DFT results

We ran r2SCAN+U+rVV10 on monoclinic MnNiCl₄ [P2/m, No. 10] and found that its asymptotic Curie temperature is -3.5 K.

We ran r2SCAN+U+rVV10 on trigonal MnBiKCl₆ [P3̄1c, No. 163] and found that its asymptotic Curie temperature is -1.2 K.

We ran r2SCAN meta-GGA on triclinic AgB₂S₄O₁₆ [P1̄, No. 2] and found that its asymptotic Curie temperature is -1.2 K.

We ran r2SCAN+rVV10 on monoclinic NbLiKBr₆ [C2/c, No. 15] and found that its asymptotic Curie temperature is 5.7 K.

When orthorhombic FeMnYO₅ [Pbam, No. 55] is calculated with r2SCAN meta-GGA, the asymptotic Curie temperature is -213 K.

When Cs2LiCrI6 [P-3m1] is calculated with r2SCAN+U+rVV10, the asymptotic Curie temperature is -27 K.

When rhombohedral MgVC₂O₆ [R3̄, No. 148] is calculated with r2SCAN+U, the asymptotic Curie temperature is -9.5 K.

When trigonal MnZnSrF₆ [P312, No. 149] is calculated with r2SCAN+U, the asymptotic Curie temperature is 0.75 K.

When trigonal ScMnTlF₆ [P312, No. 149] is calculated with r2SCAN+U, the asymptotic Curie temperature is 0.34 K.

When KNiAsO4·H2O [Pmn21] is calculated with r2SCAN+U, the asymptotic Curie temperature is -31 K.

We ran r2SCAN+U on monoclinic AgMn₃H₂As₃O₁₂ [C2/c, No. 15] and found that its asymptotic Curie temperature is -17 K.